Simulation summary

Formula; Symmetry; Theory; Result
mercury zinc telluride (HgZnTe2); #33; r²SCAN shifted to the HSE06 gap with spin–orbit coupling; "refractive index in the long-wavelength limit 3.05; ε_inf 9.33; refractive index at a wavelength of 589 nm 3.35; static electronic birefringence 0.043; optical birefringence at 589 nm 0.066; absorption threshold for vertical transitions at α = 1 μm⁻¹ 0.83 eV"
Fm-3m LaN(100) on I41/a AgTcO4(001); -; r²SCAN+rVV10 with HSE06 band edges; "valence band offset (LaN relative to AgTcO4) 2.00 eV; conduction band offset (LaN relative to AgTcO4) 0.12 eV"
hafnium zirconium oxide (HfZrO); #156; DFT-HSE06; "elastic stiffness coefficient c13 114.6 GPa; elastic stiffness coefficient c33 316.6 GPa; elastic stiffness coefficient c44 120.0 GPa; polycrystalline Poisson's ratio ν (Hill average) 0.244; longitudinal sound speed in the polycrystalline material 5.735 km s⁻¹; speed of sound (shear waves, polycrystal) 3.339 km s⁻¹"
Ca2InSbO6; C2/m; DFT-PBEsol; formation energy per atom -2.23 eV atom⁻¹